DFT results

Task: estimate the r²SCAN+rVV10 result for the SnSe monolayer/TiN(110) interface (remark: the sheet didn't stay whole).
Answer: unrelaxed work of separation 3.224 J/m², work function of the contact 3.053 eV and change of vacuum level on adding the sheet 1.601 eV

Task: estimate the r²SCAN+rVV10 result for the MoSi₂N₄ monolayer/HfSiS interface.
Answer: unrelaxed work of separation 0.317 J/m², spacing 3.28 Å, work function of the contact 4.75 eV and change of vacuum level on adding the sheet -0.0807 eV

Q: What does r²SCAN+rVV10 give for the MoSSe monolayer (S side down)/TiN(110) interface?
A: The unrelaxed work of separation is 1.38 J/m², the spacing is 2.47 Å, the work function of the contact is 3.06 eV and the change of vacuum level on adding the sheet is 0.929 eV.

Task: estimate the r²SCAN+rVV10 result for the SnSe monolayer/Ti(0001) interface (remark: the sheet didn't stay whole).
Answer: unrelaxed work of separation 4.507 J/m², work function of the contact 4.594 eV and change of vacuum level on adding the sheet -0.048 eV

Task: estimate the r²SCAN+rVV10 result for monolayer α-In2Se3 (tetrahedral In down) on Zn(0001).
Answer: unrelaxed work of separation 0.323 J/m², spacing 3.32 Å, work function of the contact 4.34 eV and change of vacuum level on adding the sheet 1.24 eV

Task: estimate the r²SCAN+rVV10 result for the MoSe₂ monolayer/In(101) interface.
Answer: unrelaxed work of separation 0.454 J/m², spacing 3.23 Å, work function of the contact 3.92 eV and change of vacuum level on adding the sheet 0.262 eV

Q: What does r²SCAN+rVV10 give for the MoSSe monolayer (Se side down)/Rh(110) interface?
A: The unrelaxed work of separation is 1.459 J/m², the spacing is 2.275 Å and the work function of the contact is 4.578 eV.

Q: What does r²SCAN+rVV10 give for monolayer SnS on Ir(111) (remark: the sheet didn't stay whole)?
A: The unrelaxed work of separation is 2.028 J/m², the spacing is 2.352 Å, the work function of the contact is 5.615 eV and the change of vacuum level on adding the sheet is -1.527 eV.

Task: estimate the r²SCAN+rVV10 result for the MoSe₂ monolayer/Pt₃Sn(111) interface.
Answer: unrelaxed work of separation 0.950 J/m², spacing 2.658 Å, work function of the contact 5.247 eV and change of vacuum level on adding the sheet -0.626 eV

Q: What does r²SCAN+rVV10 give for the arsenene monolayer/Sb(0001) interface?
A: The unrelaxed work of separation is 0.248 J/m², the spacing is 3.34 Å, the work function of the contact is 4.18 eV and the change of vacuum level on adding the sheet is -0.0291 eV.

Task: estimate the r²SCAN+rVV10 result for the HfS₂ monolayer/Pd(100) interface.
Answer: unrelaxed work of separation 1.54 J/m², spacing 2.04 Å, work function of the contact 5.16 eV and change of vacuum level on adding the sheet 0.197 eV

Task: estimate the r²SCAN+rVV10 result for the ZrSe₂ monolayer/Cu(111) interface.
Answer: unrelaxed work of separation 1.05 J/m², spacing 2.34 Å, work function of the contact 4.91 eV and change of vacuum level on adding the sheet 0.0660 eV

Q: What does r²SCAN+rVV10 give for monolayer Bi2Te3 on Ti2CCl2?
A: The unrelaxed work of separation is 0.223 J/m², the spacing is 3.53 Å, the work function of the contact is 4.61 eV and the change of vacuum level on adding the sheet is 0.0743 eV.

Q: What does r²SCAN+rVV10 give for the SnS monolayer/ZrSiSe interface?
A: The unrelaxed work of separation is 0.331 J/m², the spacing is 3.208 Å, the work function of the contact is 4.893 eV and the change of vacuum level on adding the sheet is -0.139 eV.

Task: estimate the r²SCAN+rVV10 result for monolayer MoSe2 on Rh(111).
Answer: unrelaxed work of separation 1.48 J/m², spacing 2.33 Å, work function of the contact 5.18 eV and change of vacuum level on adding the sheet -0.507 eV

Q: What does r²SCAN+rVV10 give for monolayer GaSe on Y(0001) (remark: the sheet didn't stay whole)?
A: The unrelaxed work of separation is 4.58 J/m², the spacing is 1.88 Å, the work function of the contact is 3.24 eV and the change of vacuum level on adding the sheet is 2.28 eV.

Q: What does r²SCAN+rVV10 give for the InSe monolayer/NiSi₂(111) interface?
A: The unrelaxed work of separation is 0.295 J/m², the spacing is 3.13 Å, the work function of the contact is 4.71 eV and the change of vacuum level on adding the sheet is -0.132 eV.

Q: What does r²SCAN+rVV10 give for the MoSi₂N₄ monolayer/ZrN(100) interface?
A: The unrelaxed work of separation is 0.687 J/m², the spacing is 2.972 Å, the work function of the contact is 2.222 eV and the change of vacuum level on adding the sheet is 1.119 eV.

Task: estimate the r²SCAN+rVV10 result for monolayer SnO on Co(10-10) (remark: the sheet didn't stay whole).
Answer: unrelaxed work of separation 1.655 J/m², spacing 2.141 Å, work function of the contact 4.832 eV and change of vacuum level on adding the sheet -0.860 eV

Q: What does r²SCAN+rVV10 give for the SnO monolayer/NbSe₂ interface?
A: The unrelaxed work of separation is 0.264 J/m², the spacing is 3.44 Å, the work function of the contact is 5.79 eV and the change of vacuum level on adding the sheet is -0.602 eV.

Task: estimate the r²SCAN+rVV10 result for monolayer SnO on Os(0001).
Answer: unrelaxed work of separation 2.028 J/m², spacing 2.434 Å, work function of the contact 5.422 eV and change of vacuum level on adding the sheet -1.436 eV

Q: What does r²SCAN+rVV10 give for the GeS monolayer/Tl(10-10) interface?
A: The unrelaxed work of separation is 0.468 J/m², the spacing is 2.88 Å, the work function of the contact is 3.67 eV and the change of vacuum level on adding the sheet is 0.304 eV.

Q: What does r²SCAN+rVV10 give for the ZrSe₂ monolayer/Rh(100) interface?
A: The unrelaxed work of separation is 1.563 J/m², the spacing is 2.173 Å, the work function of the contact is 5.201 eV and the change of vacuum level on adding the sheet is -0.080 eV.

Task: estimate the r²SCAN+rVV10 result for monolayer PbI2 on ZrC(100).
Answer: unrelaxed work of separation 0.312 J/m², spacing 3.38 Å, work function of the contact 3.94 eV and change of vacuum level on adding the sheet -0.154 eV

Task: estimate the r²SCAN+rVV10 result for the MoSSe monolayer (Se side down)/Y(0001) interface.
Answer: unrelaxed work of separation 1.62 J/m², spacing 2.46 Å, work function of the contact 3.33 eV and change of vacuum level on adding the sheet 1.67 eV

Task: estimate the r²SCAN+rVV10 result for monolayer MoTe2 on As(01-12).
Answer: unrelaxed work of separation 0.360 J/m², spacing 3.488 Å, work function of the contact 4.483 eV and change of vacuum level on adding the sheet -0.107 eV

Q: What does r²SCAN+rVV10 give for monolayer SnSe2 on Ag(111)?
A: The unrelaxed work of separation is 1.09 J/m², the spacing is 2.39 Å, the work function of the contact is 4.48 eV and the change of vacuum level on adding the sheet is 0.523 eV.

Task: estimate the r²SCAN+rVV10 result for the GaS monolayer/Pb(100) interface.
Answer: unrelaxed work of separation 0.262 J/m², spacing 3.474 Å, work function of the contact 3.937 eV and change of vacuum level on adding the sheet 0.064 eV

Q: What does r²SCAN+rVV10 give for the InSe monolayer/Sn(100) interface?
A: The unrelaxed work of separation is 0.316 J/m², the spacing is 3.399 Å, the work function of the contact is 4.187 eV and the change of vacuum level on adding the sheet is 0.150 eV.

Q: What does r²SCAN+rVV10 give for monolayer PtS2 on PdBi2?
A: The unrelaxed work of separation is 0.418 J/m², the spacing is 3.17 Å, the work function of the contact is 3.82 eV and the change of vacuum level on adding the sheet is 1.09 eV.

Task: estimate the r²SCAN+rVV10 result for the MoTe₂ monolayer/Ta(110) interface.
Answer: unrelaxed work of separation 1.578 J/m², spacing 2.601 Å, work function of the contact 4.941 eV and change of vacuum level on adding the sheet -0.638 eV

Task: estimate the r²SCAN+rVV10 result for monolayer HfSe2 on Cu3Au(111).
Answer: unrelaxed work of separation 0.673 J/m², spacing 2.619 Å, work function of the contact 5.113 eV and change of vacuum level on adding the sheet -0.311 eV